Computed values

| compound | symmetry | theory | net magnetic moment μ [Bohr magnetons per atom] |
|---|---|---|---|
| molybdenum digermanide | P6$_{2}$22, no. 180 | r²SCAN | 0.00 |
| KFe$_{2}$S$_{3}$ | Cmcm, no. 63 | r²SCAN | 0.00 |